Calculations on zircon-type O₄SiZr with PBE0 yield a volume of the unit cell (24 atoms) of 261.1 Å³.
With r2SCAN+D4, we obtain for Bi2CdO4 (C2/m) a unit-cell volume of 230.3 Å³ and a number of atoms in the cell of 14.